DFT results

When Mn3TaO8 (P1) is calculated with HSE06 hybrid DFT, the cell volume per atom is 9.9 Å3/atom.
We ran r2SCAN meta-GGA on CoNi3Cu2 (P3m1) and found that its magnetic moment is 0.61 μB per atom.
When a neutral Sc vacancy (10-fold site) in Sc2CoSi2 (C2/m) (30-atom cell, from the pure elements) is calculated with GAM (remark: doubtful: it includes the strain energy of another functional's geometry), the E_f is 4.59 eV.
When Sn2P2Se6 (P21/c) (at 300 K) is calculated with r2SCAN+rVV10, the κ_lat (a axis) is 0.58 W/(m·K), the lattice contribution to the b-axis thermal conductivity is 0.41 W/(m·K) and the phonon thermal conductivity parallel to c is 0.50 W/(m·K).
When NaNdO2 (I41/amd) is calculated with GGA-PBEsol, the a is 4.693 Å, the unit-cell parameter c is 10.68 Å, the density is 5.627 g/cm³, the average nearest-neighbor distance is 2.350 Å and the separation of the closest pair of atoms is 2.344 Å. In experiments on NaNdO2 (I41/amd), a = 4.741, c = 10.862 Å (tetragonal α-LiFeO2 structure).
When Li2CdO2 (P-3m1) is calculated with r2SCAN meta-GGA, the shortest Li–O distance is 1.98 Å and the shortest Cd–O distance is 2.37 Å.
When InP (+3.6% shear strain between [001] and [110]) is calculated with r2SCAN meta-GGA, the frequency of the lowest Γ-point optical mode (negative values denote imaginary frequencies) is 292.0 cm-1.
When Ca2ZnGa3 (Cm) is calculated with r2SCAN meta-GGA, the Ca 3d PDOS at EF (states/eV/Ca atom) is 0.29, the Zn 3d PDOS at EF (states/eV/Zn atom) is 0.011, the Ga 4s PDOS at EF (states/eV/Ga atom) is 0.031 and the Ga 4p PDOS at EF (states/eV/Ga atom) is 0.32.
When amorphous Si69P21Al10 oxide is calculated with r2SCAN+rVV10 (remark: a learned potential made the glass), the κ_min (Cahill-Pohl, 300 K) is 1.0 W/(m·K), the high-temperature minimum thermal conductivity (Cahill model) is 1.2 W/(m·K), the longitudinal sound velocity is 5.67 km s⁻¹ and the transverse sound velocity vt is 3.41 km s⁻¹.
When Rb2InSbI6 (R3) is calculated with r2SCAN+rVV10, the DOS at the Fermi level (SOC included) is 0.00 per eV per atom.
When GaN with an a-Sr0.6Ti0.4O1.4 overlayer is calculated with r2SCAN with hybrid band edges (remark: a learned potential made the glass), the hole barrier height is 0.871 eV.
When non-crystalline IGTO (Ga:In:Sn = 46:35:19) is calculated with r2SCAN+rVV10 (remark: a learned potential made the glass), the average Ga Born effective charge Z* is 2.98 e, the average In Born effective charge Z* is 3.30 e, the average O Born effective charge Z* is -2.06 e and the average Sn Born effective charge Z* is 3.98 e.
We ran rVV10 on a two-dimensional (2D) nanosheet of CaBiBS4 (C2/m) (1 layer) and found that its cleavage energy Ecl is 0.45 J/m².
We ran r2SCAN with spin–orbit coupling on KBiS2 (R-3m) (remark: The undoped crystal's own electrons and holes change the coefficient by 10 μV/K or more up to 10¹⁸ per cm³ at 900 K, and the second set's often at heavier doping and lower temperature too. Those values hang on the gap, and on giving electrons and holes the same relaxation time. r2SCAN usually makes a gap too narrow. HSE06 gives these bands a gap of 1.54 eV) and found that its intrinsic carrier concentration at 900 K is 1.6e+17 cm^-3.
We ran r2SCAN+U, with HSE06's ε∞ on NaCa3MgFeSi4O14 (P1) and found that its maximum longitudinal piezoelectric voltage coefficient is 126.1 mV m/N and its highest thin-film figure of merit for energy harvesting (e31,f²/ε) is 5.0 GPa.
When CdBeSSe (Pmn21) is calculated with GGA-PBEsol (remark: without LO-TO splitting), the highest-frequency Γ mode without LO–TO splitting is 571 cm-1.